DFT results

crystal	symmetry	functional	remark	result
rhombohedral KNa2Cu3P2	R-3m, #166	r²SCAN	-	unit cell volume (hexagonal axes, Z = 3) 466.8 Å³
orthorhombic CaSO4	Pmn2_1, #31	r²SCAN	-	unit cell volume (Z = 2) 153.4 Å³
trigonal Ru2TaNbN4	P3m1, #156	SevenNet-l3i5 (machine-learned potential)	doubtful: it relaxed to a cell whose proportions differ from the given one's by over 8%	unit cell volume 100.6 Å³; number of formula units Z 1
tetragonal YCu2F8	I422, #97	r²SCAN	-	unit cell volume (Z = 2) 288.4 Å³